When Sc₂BiTe (space group R3m, rhombohedral) is calculated with r2SCAN+rVV10, the modulus of rigidity (G) is 35.5 GPa, the Young's modulus E is 90.2 GPa, the Poisson ratio is 0.27, the mass per unit volume is 6.72 g/cm^3, the bulk modulus −V(∂P/∂V) is 64.7 GPa and the Ranganathan–Ostoja-Starzewski anisotropy index is 0.43.